{"formula": "orthorhombic Mg2AuGe", "sg": "Pmmn", "xc": "DFT-r2SCAN", "imaginary part of the dielectric constant due to interband transitions at 3 eV": 6.5, "imaginary part of the dielectric constant due to interband transitions at 5 eV": 5.0}